Calculated properties

| crystal | symmetry | method | result |
|---|---|---|---|
| CuSb6O8(SO4)2 | P-1 | r²SCAN+rVV10 | EFG V_zz (Cu) -9.93 ×10²¹ V/m²; copper electric field gradient (EFG) asymmetry parameter 0.31; Cu quadrupolar coupling constant C_Q (absolute value) 52.8 MHz; highest pure quadrupole resonance frequency of copper 26.8 MHz; EFG V_zz (S) -2.43 ×10²¹ V/m²; sulfur electric field gradient (EFG) asymmetry parameter 0.71 |
| AsBr5Cl6 | P-1 | r²SCAN+rVV10 | EFG V_zz (As) 8.54 ×10²¹ V/m²; arsenic electric field gradient (EFG) asymmetry parameter 0.22; As quadrupolar coupling constant C_Q (absolute value) 64.2 MHz; highest pure quadrupole resonance frequency of arsenic 32.4 MHz |
| YNiGa6 | P4/mmm | DFT (r2SCAN) | EFG V_zz (Y) 4.50 ×10²¹ V/m²; yttrium electric field gradient (EFG) asymmetry parameter 0.00; EFG V_zz (Ni) 0.34 ×10²¹ V/m²; nickel electric field gradient (EFG) asymmetry parameter 0.00; Ni quadrupolar coupling constant C_Q (absolute value) 1.34 MHz; highest pure quadrupole resonance frequency of nickel 0.668 MHz |
| RbPd2S3 | R-3m | DFT (r2SCAN) | EFG V_zz (Rb) -3.90 ×10²¹ V/m²; rubidium electric field gradient (EFG) asymmetry parameter 0.00; Rb quadrupolar coupling constant C_Q (absolute value) 12.6 MHz; highest pure quadrupole resonance frequency of rubidium 6.29 MHz; EFG V_zz (S) -4.18 ×10²¹ V/m²; sulfur electric field gradient (EFG) asymmetry parameter 0.62 |
| clinoenstatite-type MgGeO3 | - | DFT (r2SCAN) | EFG V_zz (Ge) -11.4 ×10²¹ V/m²; germanium electric field gradient (EFG) asymmetry parameter 0.43; Ge quadrupolar coupling constant C_Q (absolute value) 54.0 MHz; highest pure quadrupole resonance frequency of germanium 8.86 MHz |
| Pd2RhSi | Fmmm | DFT (r2SCAN) | EFG V_zz (Rh) -3.81 ×10²¹ V/m²; rhodium electric field gradient (EFG) asymmetry parameter 0.77; EFG V_zz (Si) -3.52 ×10²¹ V/m²; silicon electric field gradient (EFG) asymmetry parameter 0.57 |
| P4N3Cl11 | R3 | r²SCAN+rVV10 | EFG V_zz (N) 6.06 ×10²¹ V/m²; nitrogen electric field gradient (EFG) asymmetry parameter 0.43; N quadrupolar coupling constant C_Q (absolute value) 2.99 MHz; highest pure quadrupole resonance frequency of nitrogen 2.56 MHz |
| FeTiWO6 | P42nm | r²SCAN+U | EFG V_zz (Fe) 16.7 ×10²¹ V/m²; iron electric field gradient (EFG) asymmetry parameter 0.34; EFG V_zz (Ti) -0.81 ×10²¹ V/m²; titanium electric field gradient (EFG) asymmetry parameter 0.19; Ti quadrupolar coupling constant C_Q (absolute value) 4.81 MHz; highest pure quadrupole resonance frequency of titanium 1.03 MHz |